Computed values

| compound | space group | system | functional | remark | result |
|---|---|---|---|---|---|
| barium titanium nitride Ba4TiN4 | P-1 | iron-for-titanium substitution (Fe_{Ti}) | r²SCAN with HSE06 band edges | further charges may be stable | zero phonon line (hole capture at charge +1) 0.93 eV; relaxation energy (hole capture at charge +1) 0.50 eV; mean phonon energy (hole capture at charge +1) 65 meV; lower bound on the Huang Rhys factor (hole capture at charge +1) 7.7; classical barrier to nonradiative capture (hole capture at charge +1) 0.09 eV |
| Mg3SSe2 | Cc | nitrogen-for-selenium substitution (N_{Se}), 4a site at (0.38, 0.25, 0.63) | r²SCAN+rVV10 with HSE06 band edges | - | zero phonon line (electron capture at charge 0) 2.93 eV; relaxation energy (electron capture at charge 0) 0.65 eV; mean phonon energy (electron capture at charge 0) 40 meV; lower bound on the Huang Rhys factor (electron capture at charge 0) 16.2; classical barrier to nonradiative capture (electron capture at charge 0) 2.00 eV; emission peak if radiative (electron capture at charge 0) 2.28 eV |
| CaO5Se2 | Pbca | fluorine-for-oxygen substitution (F_{O}), Wyck. 8c, x/a = 0.1, y/b = 0.52, z/c = 0.18 | r²SCAN with HSE06 band edges | further charges may be stable | zero phonon line (electron capture at charge +1) 2.67 eV; classical barrier to nonradiative capture (electron capture at charge +1) 0.07 eV |
| β-Mg2O4Si | - | antisite magnesium on the silicon sublattice (Mg_{Si}) | r²SCAN with HSE06 band edges | further charges may be stable | zero phonon line (electron capture at charge -1) 3.79 eV; relaxation energy (electron capture at charge -1) 1.35 eV; mean phonon energy (electron capture at charge -1) 72 meV; lower bound on the Huang Rhys factor (electron capture at charge -1) 18.7; classical barrier to nonradiative capture (electron capture at charge -1) 1.10 eV; emission peak if radiative (electron capture at charge -1) 2.44 eV |
| Ba2Mg(BO3)2 | R-3m | Li on Mg's site | r²SCAN with HSE06 band edges | further charges may be stable | zero phonon line (electron capture at charge 0) 5.65 eV; relaxation energy (electron capture at charge 0) 1.20 eV; mean phonon energy (electron capture at charge 0) 79 meV; lower bound on the Huang Rhys factor (electron capture at charge 0) 15.3; classical barrier to nonradiative capture (electron capture at charge 0) 4.13 eV; emission peak if radiative (electron capture at charge 0) 4.45 eV |
| calcium gallium nitride Ca3Ga2N4 | C2/c | carbon-for-nitrogen substitution (C_{N}), Wyckoff position 8f (0.12, 0.33, 0.02) | r²SCAN with HSE06 band edges | - | zero phonon line (electron capture at charge 0) 2.04 eV; relaxation energy (electron capture at charge 0) 0.60 eV; mean phonon energy (electron capture at charge 0) 51 meV; emission peak if radiative (electron capture at charge 0) 1.43 eV |
| magnesium hafnium oxide Mg2HfO4 | C2/m | vacancy on the magnesium sublattice (V_{Mg}) | r²SCAN with HSE06 band edges | - | zero phonon line (electron capture at charge -1) 3.52 eV; relaxation energy (electron capture at charge -1) 1.48 eV; mean phonon energy (electron capture at charge -1) 53 meV; lower bound on the Huang Rhys factor (electron capture at charge -1) 28.2; classical barrier to nonradiative capture (electron capture at charge -1) 0.70 eV; emission peak if radiative (electron capture at charge -1) 2.04 eV |
| strontium calcium oxide Sr2CaO3 | P-3m1 | vacancy on the calcium sublattice (V_{Ca}) | r²SCAN with HSE06 band edges | - | zero phonon line (electron capture at charge -1) 3.44 eV; relaxation energy (electron capture at charge -1) 0.92 eV; mean phonon energy (electron capture at charge -1) 43 meV; lower bound on the Huang Rhys factor (electron capture at charge -1) 21.6; classical barrier to nonradiative capture (electron capture at charge -1) 1.73 eV; emission peak if radiative (electron capture at charge -1) 2.52 eV |
| orthorhombic Lu2Mo3O12 | - | cerium-for-lutetium substitution (Ce_{Lu}) | r²SCAN with HSE06 band edges | - | zero phonon line (hole capture at charge 0) 3.18 eV; relaxation energy (hole capture at charge 0) 1.03 eV; mean phonon energy (hole capture at charge 0) 85 meV; lower bound on the Huang Rhys factor (hole capture at charge 0) 12.1; classical barrier to nonradiative capture (hole capture at charge 0) 1.11 eV; emission peak if radiative (hole capture at charge 0) 2.14 eV |
| SrSnO3 | Cmcm | Sn vacancy | r²SCAN with HSE06 band edges | - | zero phonon line (electron capture at charge 0) 2.23 eV; relaxation energy (electron capture at charge 0) 1.32 eV; mean phonon energy (electron capture at charge 0) 48 meV; lower bound on the Huang Rhys factor (electron capture at charge 0) 27.4; classical barrier to nonradiative capture (electron capture at charge 0) 0.15 eV; emission peak if radiative (electron capture at charge 0) 0.91 eV |
| SSeW | P-3m1 | vacancy on the selenium sublattice (V_{Se}) | r²SCAN+rVV10 with HSE06 band edges | - | zero phonon line (hole capture at charge -1) 1.05 eV; relaxation energy (hole capture at charge -1) 0.11 eV; mean phonon energy (hole capture at charge -1) 20 meV; lower bound on the Huang Rhys factor (hole capture at charge -1) 5.5; classical barrier to nonradiative capture (hole capture at charge -1) 2.01 eV; emission peak if radiative (hole capture at charge -1) 0.94 eV |
| Be2Ge2AsP3 | C2 | V on Ge's site | r²SCAN with HSE06 band edges | - | zero phonon line (electron capture at charge 0) 0.85 eV; relaxation energy (electron capture at charge 0) 0.12 eV; mean phonon energy (electron capture at charge 0) 47 meV; lower bound on the Huang Rhys factor (electron capture at charge 0) 2.6; classical barrier to nonradiative capture (electron capture at charge 0) 1.08 eV; emission peak if radiative (electron capture at charge 0) 0.73 eV |
| barium tin fluoride BaSnF6 | R-3 | potassium-for-barium substitution (K_{Ba}) | r²SCAN with HSE06 band edges | further charges may be stable | zero phonon line (electron capture at charge 0) 5.59 eV; relaxation energy (electron capture at charge 0) 2.77 eV; mean phonon energy (electron capture at charge 0) 48 meV; lower bound on the Huang Rhys factor (electron capture at charge 0) 58.1; classical barrier to nonradiative capture (electron capture at charge 0) 0.72 eV; emission peak if radiative (electron capture at charge 0) 2.82 eV |
| LaMgO6SrTa | Pc | cobalt-for-magnesium substitution (Co_{Mg}) | r²SCAN with HSE06 band edges | further charges may be stable | zero phonon line (electron capture at charge +2) 4.36 eV; relaxation energy (electron capture at charge +2) 0.69 eV; mean phonon energy (electron capture at charge +2) 70 meV; lower bound on the Huang Rhys factor (electron capture at charge +2) 9.8; emission peak if radiative (electron capture at charge +2) 3.67 eV |